DFT results

With GGA-PBEsol, we obtain for Ta2Ru (P-3m1, #164) a conventional cell volume (6 atoms) of 96.25 Å³.